compound, system, method, remark, highest stable charge state [e], most negative stable charge state [e]
m-HfO₂, Sc-Nb pair (ScHf–NbHf), HSE06 hybrid DFT, shallow levels aren't counted, 1, -2